Simulation summary

## SnCd3SeTe3 (space group Amm2)
HSE results
unit cell volume: 527.3 Å³
number of formula units Z: 2

## Ti3Si5 (space group P-62m)
GGA-PBEsol results
volume of the conventional unit cell (Z = 1): 112.3 Å³

## NbCu2Co (space group P4/mmm)
PET-OMat-S (machine-learned potential) results
unit cell volume: 52.79 Å³
number of formula units Z: 1

## BaCrSO (space group P2_1/m)
HSE results
cell volume V: 161.1 Å³
number of formula units Z: 2
volume per atom: 20.14 Å³

## Ruddlesden–Popper Sr3Ti2O7 (space group I4/mmm)
MACE-MPA-0+D3(BJ) (machine-learned potential) results
cell volume: 311.8 Å³
number of formula units Z: 2
volume per atom: 12.99 Å³

## Ba3InN (space group Pm-3m)
HSE results
volume of the unit cell (5 atoms): 175.0 Å³

## YTi2 (space group R-3m)
HISS+SOC results
unit cell volume (hexagonal axes, 9 atoms): 194.4 Å³
volume per atom: 21.60 Å³

## SrCl2 (space group P42/mnm)
MACE-MPA-0 (machine-learned potential) results
volume of the conventional unit cell: 208.7 Å³
number of atoms in the cell: 6
volume per atom: 34.78 Å³